First-principles data

FePt5 in C2/m, No. 12 was studied in PBEsol, where its net magnetization equals 0.7 μB per atom.

Within r2SCAN, Ti5MoC2N4 in P-3m1, No. 164 is found to have a net magnetization of 0.0 μB per atom.

Mg2Cr2O7 in C2/m, No. 12 was studied in PBEsol, where its net magnetization equals 0.2 μB per atom.

Within r2SCAN+U+rVV10, CoGa2Br6Cl2 in C2/m, No. 12 is found to have a net magnetization of 0.0 μB per atom.

Within r2SCAN, Sc5CuIn4 in P4/mmm is found to have a net magnetization of 0.1 μB per atom.

U2Pd2Sn in P4/mbm, No. 127 was studied in PBEsol+SOC, where its net magnetization equals 0.7 μB per atom.

Within r2SCAN+rVV10, CePdI6 in P-31m is found to have a net magnetization of 0.0 μB per atom.

Within MS1, Ba2NiO4 in Fd-3m, No. 227 is found to have a net magnetization of 0.3 μB per atom.